formula  space group  case  method  result
Al₃CuSc₂  R3̄m, #166  -  r²SCAN  frequency of the highest phonon mode 450 1/cm; phonon band center 220 1/cm; θD (from mean phonon frequency) 423 K; widest phononic band gap 0 1/cm; zero-point energy (ZPE) 41.0 meV atom⁻¹; specific heat at constant volume at 298 K 0.576 kJ/(kg K)
ORuTi₂  C2/m, #12  -  r²SCAN  calculated electronic band gap 0.00 eV
spinel MnO₂  -  -  r2SCAN+U  magnetic moment per atom 1.00 μB/atom
HgILi  Cmcm, #63  -  r2SCAN+rVV10  zz component of the I electric-field-gradient tensor in its principal axis system 7.56 ×10²¹ V/m²; EFG asymmetry (I) 0.83
Ba4Rh3NbO12  R-3m  -  r²SCAN  minimum Nb–O interatomic distance 1.99 Å; minimum Rh–O interatomic distance 2.01 Å; minimum Ba–O interatomic distance 2.78 Å
Ca2InRuO6  C2/m  -  r2SCAN shifted to the HSE06 gap  index of refraction at 589 nm for light polarized 29° from the c-axis 2.40; refractive index at 589 nm for light polarized at 29° to b 2.44; index of refraction at 589 nm for light polarized 61° from the c-axis 2.48
GaRhRu₂Sc₄  R3̄m, #166  -  r²SCAN  450 nm reflectance 38 %; 550 nm reflectance 43 %; 633 nm reflectance 50 %; 650 nm reflectance 52 %
CaCuO₂  P2₁/c, #14  -  r²SCAN  electron effective mass 3.10 mₑ
ordered Cs₀.₂₅Rb₀.₂₅Li₀.₅Cl  Amm2, #38  -  r²SCAN  highest Γ-point phonon frequency of the simulation cell 369.9 1/cm
Ga₂S₂Se₂Zn  P1, #1  -  r²SCAN  position of the strongest Raman peak 178 1/cm; area % of the strongest Raman peak 43; Raman efficiency dS/dΩ of the most intense line 1300 ×10⁻⁹ per cm per sr; spectrally integrated Raman efficiency (all bands) 3000 ×10⁻⁹ per cm per sr; Tr(ε∞)/3 6.11
Ba2YOsO6  Fm-3m  -  HSE06  calculated electronic band gap 1.90 eV
NaSbZn  P4/nmm, #129  -  r²SCAN  interband absorption edge 1.64 eV; solar absorptance of an opaque sample 62 %; VLT (10 nm film) 30 %; spectral width of the hyperbolic regime 0.06 eV; average interband contribution to Im(ε) in the 800–2500 nm range 0.46
GaMg₄Y₅  P4/mmm, #123  -  r²SCAN  zz component of the Ga electric-field-gradient tensor in its principal axis system -2.79 ×10²¹ V/m²; EFG asymmetry (Ga) 0.00; magnitude of the Ga quadrupole coupling constant 11.6 MHz; highest Ga NQR frequency 5.78 MHz
O₂PbZr₂  I4/mmm, #139  -  HSE06  ΔEf -2.16 eV per atom
(021)-oriented BiZr₈ surface  Cmcm, #63  -  r²SCAN  surface energy σ 1.55 J m-2
Mg₀.₃₆₇Zn₀.₆₃₃O  P6₃mc, #186  random solid solution  r²SCAN  volume per atom 11.8 A^3/atom